Cd₂GeTe₄ (I4̄) by r²SCAN => non-SOC r2SCAN band gap 0.92 eV
C₅H₅O₂N₃ (P2₁/m) by r²SCAN => non-SOC r2SCAN band gap 4.21 eV